formula & symmetry & functional & remark & magnetic moment [μB per formula unit] \\
\hline
BaV2P4O14 & P-1 & r2SCAN & - & 4.01 \\
tin(II) tungstate (SnWO$_4$) & #88 & r2SCAN+rVV10 & - & 0.00 \\
La$_2$LuYO$_6$ & #14 & r2SCAN & - & 0.00 \\
K$_3$CuW$_2$O$_8$ & #2 & r2SCAN & - & 0.00 \\
YMgRu3Zn & R3m & r2SCAN & the magnetic order is undecided & 1.88 \\
ZrTa2C2 & C2/c & r2SCAN & - & 0.00 \\
Ba$_2$C$_3$ & #12 & r2SCAN & - & 0.00 \\
Li$_4$GaCr$_3$O$_8$ & #10 & r2SCAN+U & - & 0.00 \\